At the DFT-PBEsol level, δ-WN (#187) shows a volume of the unit cell of 20.20 Å³ and a number of formula units Z of 1.
According to SCAN, Au5 Sr1 (#191) has a unit-cell volume (6 atoms) of 126.7 Å³ and a volume per atom of 21.12 Å³.
At the DFT (LDA) level, wolframite InTaO4 (#13) shows a unit cell volume of 140.3 Å³, a number of formula units Z of 2 and a volume per atom of 11.69 Å³.
According to DFT-r2SCAN, Fe2InO (I41/amd) (remark: not the ground state) has a cell volume (16 atoms) of 268.8 Å³.
According to PET-MAD-S 1.6 (machine-learned potential), Be1 Cd6 S7 (#160) has a unit cell volume (hexagonal axes) of 998.7 Å³ and a number of atoms in the cell of 42.
At the DFT-HSE06 level, B1 P1 (#160) shows a unit cell volume (hexagonal axes, Z = 12) of 277.7 Å³.
According to DFT-r2SCAN, Au1 Br6 Cu1 (#143) has a cell volume V of 646.9 Å³ and a number of atoms in the cell of 24.
According to PET-OMat-S (machine-learned potential), Al1 Ta1 (#123) has a conventional cell volume (Z = 1) of 33.61 Å³.
According to DFT-PBEsol, H6 K2 Mn1 (#225) has a unit cell volume (Z = 4) of 525.7 Å³.
According to DFT-r2SCAN, Ti3MoCu2 (P4/mmm) has a unit cell volume (6 atoms) of 88.85 Å³.
At the r2SCAN+D4 level, Cl3 H3 O2 P2 (#8) shows a cell volume V (20 atoms) of 375.0 Å³ and a volume per atom of 18.75 Å³.
According to HSEsol, (NH4)6Sb4(SO4)3F12 (P3) has a unit cell volume (Z = 3) of 1883 Å³ and a volume per atom of 10.29 Å³.
According to DFT-PBEsol, Fe1 Ni3 Pd1 Ti3 (#99) has a volume of the unit cell of 103.3 Å³ and a number of atoms in the cell of 8.
At the DFT-PBE level, Nb1 O8 Zr3 (#139) shows a conventional cell volume of 263.6 Å³ and a number of atoms in the cell of 24.
At the r2SCAN+U level, BaNi7Co6O18 (P-1) shows a volume of the unit cell of 313.6 Å³ and a number of formula units Z of 1.
At the HSE06+D3 level, H32 I7 N8 O32 Tc1 (#81) shows a cell volume V of 886.4 Å³, a number of formula units Z of 1 and a volume per atom of 11.08 Å³.